We ran r2SCAN + SOC on hole transport in LaNb₇O₁₂ (P2₁/c) (remark: The undoped crystal's own electrons and holes change the coefficient by 10 μV/K or more up to 10¹⁹ per cm³ at 600 K and up to 10²⁰ at 900 K, and the second set's often at heavier doping and lower temperature too. Those values hang on the gap, and on giving electrons and holes the same relaxation time. r2SCAN usually makes a gap too narrow. In the DFT code and without spin-orbit coupling, HSE06 gives these bands a gap of 1.21 eV) and found that its Seebeck coefficient at 300 K and a carrier concentration of 1e+18 cm⁻³ is 589 μV/K, its Seebeck coefficient at 300 K and a carrier concentration of 1e+19 cm⁻³ is 392 μV/K, its Seebeck coefficient at 300 K and a carrier concentration of 1e+20 cm⁻³ is 206 μV/K and its Seebeck coefficient at 300 K and a carrier concentration of 1e+21 cm⁻³ is 35 μV/K.

When Bi2AlCrO6 (R3) (at 300 K) is calculated with r2SCAN+U, the κ_ph is 4.5 W/m·K, the isotopically pure κ_ph is 4.5 W/m·K, the lattice thermal conductivity κ_L for 100 nm grains is 2.8 W/m·K, the lattice thermal diffusivity (D_lat) is 1.6 mm²/s, the ρc_v is 2.80 MJ/(m³ K) and the heat-capacity-weighted anharmonic linewidth (% of frequency) is 3.6.